Calculated properties

According to HSE06, rhombohedral NaNCO (R3m, no. 160) has a cell volume V (hexagonal axes, Z = 3) of 173.9 Å³.